Simulation summary

At the HSE06 level, IrCs2O2Cl4 (space group I4/mmm) shows a theoretical least direct gap of 1.69 eV.

According to r2SCAN, PtNi4Hf (space group F-43m) has a theoretical band gap of 0.0 eV.

At the r2SCAN+rVV10 level, Cr2Se2ICl (space group Pmm2) shows a theoretical layer band gap of 0.48 eV and a theoretical layer least direct gap within one spin of 0.60 eV.

At the PBEsol level, NiPO4 (space group I41md) (remark: doubtful: the gap is so narrow that the bands may be inverted) shows a mean electron effective mass of 0.98 m_e.

At the r2SCAN level, SbB4P3As2 (space group R3m) (at 6 GPa) shows a theoretical band gap of 0.0 eV.

According to r2SCAN, Ba(NO2)2·H2O (space group P65) has an energy above hull of 103 meV/atom, a cohesive energy of 4.17 eV/atom and a density of 3.22 g/cm³. Experiment gives Ba(NO2)2·H2O (P65) a density of 3.173 g/cm³ (303 K).

At the r2SCAN+U level, V2O3F (space group Imma) shows a rms displacement at 298 K (V, a) of 0.056 Å, a rms displacement at 298 K (V, b) of 0.057 Å, a rms displacement at 298 K (V, c) of 0.071 Å, a rms displacement at 298 K (O, a) of 0.069 Å, a rms displacement at 298 K (O, b) of 0.070 Å and a rms displacement at 298 K (O, c) of 0.085 Å.

At the rev-vdW-DF2 level, RhAcSr (space group R-3m) shows a barrier to sliding of 2.43 meV/Å² and a barrier to sliding, at the harder gap if there are two of 2.43 meV/Å².

According to r2SCAN, olivine-type TmNaGeO4 (calculated at 300 K) has a cubic forces at classical thermal displacements percent of harmonic of 15, a four phonon percent of heat carrying phonons scattering of 5 and a tunnelling percent of conductivity of 6.

At the r2SCAN level, ZrMg14Y (space group P-6m2) shows a site moments (Y) of 0.16 μB and a site moments (Zr) of 0.49 μB.

At the r2SCAN level, Al4PdCoY2 (space group Amm2) shows an elastic constant (C11) of 154 GPa, an elastic constant (C12) of 86.2 GPa, an elastic constant (C13) of 57.3 GPa, an elastic constant (C22) of 174 GPa, an elastic constant (C23) of 66.6 GPa and an elastic constant (C33) of 123 GPa.

At the r2SCAN level, ε-Ti2N (space group P42/mnm) shows a bulk modulus of 217 GPa.

According to r2SCAN, Cu4LaSi3 (space group P4/mmm) has a reflectance (450 nm) of 44 %, a reflectance (550 nm) of 38 %, a reflectance (633 nm) of 42 % and a reflectance (650 nm) of 46 %.

According to HSE06+SOC, electrons as charge carriers in AlLiSe2 (space group Pna21) has a highest power factor over relaxation time (300 K) of 18 ×10¹⁰ W/(m K² s) and a highest power factor over relaxation time (600 K) of 37 ×10¹⁰ W/(m K² s).

According to HISS, Co3Si (space group Pm-3m) (+0.75% biaxial strain in the (111) plane) has a net magnetic moment of 1.2 μB/atom.

At the HSE06+D3(BJ) level, PtV2S4Se2 (space group C2/m) shows a formation energy of -0.8 eV/atom.

According to r2SCAN+rVV10, a random solid solution of CdGe(As0.75P0.25)2 (space group I-42d) has a mean nearest neighbour distances (Cd–As) of 2.63 Å, a mean nearest neighbour distances (Cd–P) of 2.56 Å, a mean nearest neighbour distances (Ge–As) of 2.43 Å and a mean nearest neighbour distances (Ge–P) of 2.35 Å.

At the r2SCAN+SOC level, hole-type charge carriers in Cd2B2O5 (space group P-1) shows a Seebeck coefficient at 300 K (doping 1e+18 per cm³) of 754 μV/K, a Seebeck coefficient at 300 K (doping 1e+19 per cm³) of 556 μV/K, a Seebeck coefficient at 300 K (doping 1e+20 per cm³) of 357 μV/K and a Seebeck coefficient at 300 K (doping 1e+21 per cm³) of 159 μV/K.

At the r2SCAN+U level, CoCu2NaF6 (space group P1) shows a mean Bader basin volume (Na) of 8.0 Å³, a mean Bader basin volume (Cu) of 10.8 Å³, a mean Bader basin volume (Co) of 9.5 Å³ and a mean Bader basin volume (F) of 13.7 Å³.

According to r2SCAN, Ag6BaAs2 (space group P4/mmm) has a states at the Fermi level of 0.26 per eV per atom.

At the r2SCAN+rVV10 level, GeO (space group Pbcm) (remark: has imaginary modes) shows a most imaginary phonon frequency of -260 cm-1, a highest phonon frequency of 672 cm-1 and a highest longitudinal phonon frequency at gamma of 671 cm-1.

According to HSE06, Al4PtCo2Ir (space group R-3m) has a theoretical band gap of 0.0 eV.

At the r2SCAN+D3(BJ) level, HgNa2Te2 (space group I4/mmm) (remark: doubtful) shows a hole mass (harmonic mean over directions) of 0.732 m_e.

At the r2SCAN+rVV10 level, K2Tl2Te2Se (space group C2/m) shows a states at the Fermi level of 0.029 per eV per atom.